Simulation summary

Within MACE-MPA-0 (machine-learned potential), GaAlP2 [Pmc21] is found to have a cell volume of 167.4 Å³ and a number of formula units Z of 2.
Within DFT (PBEsol), Ti4CO5 [C2/m] is found to have a unit cell volume of 213.6 Å³ and a number of formula units Z of 2.
Cd4SSeTe2 [P-42m] was studied in PET-OMAD-S (machine-learned potential), where its conventional cell volume equals 241.1 Å³ and its number of formula units Z equals 1.
UPt2Si2 [I4/mmm] was studied in DFT-LDA, where its unit cell volume (10 atoms) equals 162.4 Å³.